hexagonal AsBrMg2 (P-6m2)
functional: TPSS
cell volume (Z = 1): 105.3 Å³

hexagonal Co6Si4Tm (P-6m2)
functional: DFT-r2SCAN
unit cell volume (Z = 1): 131.3 Å³

delta-hafnium(III) nitride
functional: WC
cell volume: 91.52 Å³
number of atoms in the cell: 8
volume per atom: 11.44 Å³

tetragonal Au2InNi (I-4m2)
functional: WC
unit-cell volume (Z = 2): 130.8 Å³

monoclinic SSb6Te8 (C2/m)
functional: PET-OMat-S+D3(BJ) (machine-learned potential)
cell volume: 924.8 Å³
number of atoms in the cell: 30

bcc elemental lead
functional: SevenNet-0 (machine-learned potential)
unit cell volume (2 atoms): 64.06 Å³
volume per atom: 32.03 Å³

SnGeS2 (P4/mmm)
functional: vdW-DF-C09
unit-cell volume: 88.90 Å³
number of atoms in the cell: 4

orthorhombic C2LaRh (Amm2)
functional: DFT-r2SCAN
unit cell volume: 120.5 Å³
number of atoms in the cell: 8

trigonal Co2P2Zr (P-3m1)
functional: MACE-MPA-0 (machine-learned potential)
unit cell volume: 70.50 Å³
number of formula units Z: 1
volume per atom: 14.10 Å³

Al3Ag (P4/mmm)
functional: DFT-PBEsol
unit cell volume (4 atoms): 65.02 Å³
volume per atom: 16.25 Å³

rhombohedral Au6GeRb2Sn (R3m)
functional: DFT-PBEsol
unit cell volume (hexagonal axes): 768.2 Å³
number of formula units Z: 3
volume per atom: 25.61 Å³

tetragonal CaSe2Y (P4/mmm)
functional: MACE-MPA-0 (machine-learned potential)
unit cell volume (Z = 1): 99.68 Å³

InAl2N3 (P3m1)
functional: WC
unit cell volume: 72.53 Å³
number of atoms in the cell: 6

monoclinic zirconium disulphide (P2_1/c)
functional: DFT-PBEsol
unit-cell volume: 238.4 Å³
number of atoms in the cell: 12
volume per atom: 19.87 Å³

rhombohedral HfN2Sc2 (R-3m)
functional: DFT-r2SCAN
volume of the unit cell (hexagonal axes, 15 atoms): 212.4 Å³

cubic HfLuRh2 (Fm-3m)
functional: DFT-PBE
conventional cell volume: 291.5 Å³
number of formula units Z: 4

rhombohedral Bi2GeTe4 (R3m)
functional: DFT (LDA)
volume of the unit cell (hexagonal axes): 651.1 Å³
number of formula units Z: 3

tetragonal BaIn2Sb (P4mm)
functional: DFT-HSE06
volume of the conventional unit cell (4 atoms): 136.0 Å³

orthorhombic BNTi2 (Cmcm)
functional: DFT-PBEsol
cell volume V (Z = 4): 158.5 Å³
volume per atom: 9.906 Å³

tetragonal zinc orthogermanate (I-42d)
functional: DFT (LDA)
cell volume V (28 atoms): 317.9 Å³
volume per atom: 11.35 Å³

CdZnSi2P4 (I-42m)
functional: DFT-r2SCAN
volume of the conventional unit cell: 319.8 Å³
number of atoms in the cell: 16

monoclinic CrCs4P4Si (C2/m)
functional: r2SCAN+rVV10
volume of the conventional unit cell (40 atoms): 1292 Å³

orthorhombic Cd4CuIn2NaS8 (Amm2)
functional: WC
unit cell volume (Z = 2): 766.6 Å³
volume per atom: 23.96 Å³

cubic Ni3Sb4U3 (I-43d)
functional: DFT-PBEsol
volume of the unit cell (Z = 4): 792.0 Å³
volume per atom: 19.80 Å³